With r2SCAN + SOC, we obtain for holes in BaIrP in P213 (remark: The undoped crystal's own electrons and holes change the coefficient by 10 μV/K or more up to 10²¹ per cm³ at 300 K, up to 10²¹ at 600 K and up to 10²¹ at 900 K, and the second set's often at heavier doping and lower temperature too. Those values, of which some even have their sign reversed, hang on the overlap, and on giving electrons and holes the same relaxation time. r2SCAN can close a real gap. HSE06 gives these bands no gap) a Seebeck coefficient at 900 K and a carrier concentration of 1e+18 cm⁻³ of 3 μV/K, a Seebeck coefficient at 900 K and a carrier concentration of 1e+19 cm⁻³ of 3 μV/K, a Seebeck coefficient at 900 K and a carrier concentration of 1e+20 cm⁻³ of 4 μV/K and a Seebeck coefficient at 900 K and a carrier concentration of 1e+21 cm⁻³ of 10 μV/K.